DFT results

crystal  symmetry  system  functional  result
LaBi2O4Br  P4/mmm  -  DFT (r2SCAN)  Bi 6p electron count per atom (filled states) 1.4; occupied Bi 6p band center relative to the valence band maximum -3.26 eV; O 2p electron count per atom (filled states) 4.9; occupied O 2p band center relative to the valence band maximum -2.02 eV; Br 4p electron count per atom (filled states) 5.6; occupied Br 4p band center relative to the valence band maximum -1.45 eV
Sr3Ag2Ga7  R-3m  -  DFT (r2SCAN)  resistivity × MFP, worst axis 19.7 ×10⁻¹⁶ Ω m²
NaAgS5  P2/c  -  r²SCAN + spin-orbit coupling  spin splitting ΔE_VB 0.00 meV; valence-band spin-splitting constant 0.00 eV Å; CB spin splitting 0.00 meV; CB spin-splitting coefficient α 0.00 eV Å
MoNi3  Pmmn  -  DFT (r2SCAN)  maximum phonon wavenumber 289 1/cm; average phonon frequency ⟨ω⟩ 203 1/cm; equivalent Debye temperature for the first phonon frequency moment 390 K; width of the widest forbidden frequency range between phonon bands 0 1/cm; zero-point vibrational energy 37.8 meV per atom; gravimetric heat capacity at constant volume (298 K) 0.337 J g⁻¹ K⁻¹
YAuAs2  Cmce  -  DFT (r2SCAN)  As–As nearest-neighbor distance 2.54 Å; first-neighbor distance r(Au–As) 2.71 Å; first-neighbor distance r(Y–As) 2.93 Å
YbRe2  P6_3/mmc  -  DFT (r2SCAN)  electronic DOS at the Fermi energy 1.16 per eV per atom
Ba6P2I3Br  C2/m  -  r²SCAN+rVV10  electronic DOS at the Fermi energy 0.41 per eV per atom
W2MoPt  P4/mmm  -  DFT-PBEsol  lowest zone-center optical phonon frequency (negative if imaginary) 128.3 1/cm; phonon-limited basal-plane resistivity at room temperature 13.09 μΩ cm; c-axis ρ_e-ph at room temperature 14.10 μΩ cm; electron-phonon interaction constant lambda 0.669; electron mean free path λ (300 K) 4.930 nm
InGe2Sb  I-42d  -  DFT (LDA)  near-Fermi-level density of states (DOS, window half-width ≈ 0.2 eV) 0.041 states/eV per atom
SrAlSn3  C2/m  -  DFT (r2SCAN)  theoretical band gap including spin-orbit coupling 0.00 eV
Na2Ag2MnCl6  C2/m  -  r²SCAN+U+rVV10  energy above hull (E_hull) 22 meV per atom; crystallographic density D_x 3.62 g/cc
Na2SrCl4  Cmcm  -  r²SCAN+rVV10  hole effective mass along c 1.4 m₀; hole mass along the b-axis 3.8 m₀; hole effective mass along the a axis 5.3 m₀
CuPtO2  Pmna  -  DFT (r2SCAN)  mean atomic volume 11.8 Å3/atom
YNb3S6  P6_3/mcm  electrons  HSE06 + spin-orbit coupling  S at carrier concentration 1e+18 cm⁻³ and T = 600 K -581 uV/K; S at carrier concentration 1e+19 cm⁻³ and T = 600 K -383 uV/K; S at carrier concentration 1e+20 cm⁻³ and T = 600 K -194 uV/K
Ag6TaNbS8  P-4m2  -  hybrid DFT (HSE06)  theoretical min. direct gap 2.749 eV
KTlAl2Cl8  R-3  -  r²SCAN+rVV10  mean atomic volume 28.1 Å3/atom